[r2SCAN] PZnZr2 [Amm2]: plasma frequency = 3.69 eV, rms Fermi velocity = 3.98 ×10⁵ m/s, resistivity times mean free path = 15.6 ×10⁻¹⁶ Ω m², lowest plasma frequency = 3.03 eV, highest plasma frequency = 4.53 eV, resistivity times mean free path along best axis = 10.5 ×10⁻¹⁶ Ω m²
[r2SCAN+rVV10] PuSe4ThTl2 [P2/m]: field gradient Vzz (Th) = 9.30 ×10²¹ V/m², field gradient's asymmetry (Th) = 0.76, quadrupole coupling size (Th) = 699 MHz, highest NQR line (Th) = 192 MHz
[r2SCAN+rVV10] Bi3LaMg2 [Pmc2_1]: states at Fermi level with spin-orbit coupling = 0.13 per eV per atom
[PBEsol against the same mixture relaxed again] BNa3P2 [P2_1/c], compare: mixture: energy in PBEsol above the mixture of its competing phases = 80 meV per atom
[r2SCAN] Al16Pt3Sc4 [P4/mmm]: colour CIELAB (L*) = 80, colour CIELAB (a*) = -1, colour CIELAB (b*) = 1, colour CIELAB (C*) = 2
[r2SCAN] Ba2Pt [Pnma]: bulk modulus = 19 GPa
[PET-OMAD-S (machine-learned potential)] InIr2Ti [I4/mmm]: elastic constant C44 = 112.1 GPa, Poisson's ratio (Hill average) = 0.315, longitudinal speed of sound in a polycrystal = 4.834 km/s, transverse speed of sound in a polycrystal = 2.510 km/s, elastic Debye temperature = 335.9 K
[r2SCAN+rVV10 with HSE06 band edges] Pm-3m NiAl(111) on R3m InSe(0001) (remark: this method failed a lab check: a barrier's change between two metals on one substrate): electron barrier = -0.17 eV, hole barrier = 1.29 eV